Simulation summary

| Compound | Space group | System | Theory | Remark | Result |
|---|---|---|---|---|---|
| LiTaF6 | R-3 | self-trapped electron | DFT-r2SCAN | - | self-trapping energy 1.37 eV; level position below the CBM 2.86 eV; lattice deformation energy 1.49 eV; barrier height for site-to-site hopping 0.47 eV |
| bismuth(V) fluoride | #87 | hole trapped by its own lattice distortion | r²SCAN+rVV10 | - | self-trapping energy 1.24 eV; height of the level above the top of the valence band 3.09 eV; lattice deformation energy 1.85 eV |
| ordered In0.875Al0.125As | #216 | hole trapped by its own lattice distortion | r²SCAN+rVV10 | no self-trapped carrier was found | self-trapping energy 0.00 eV |
| CaNb2O4 | #57 | electron trapped by its own lattice distortion | DFT-r2SCAN | no self-trapped carrier was found | self-trapping energy 0.00 eV |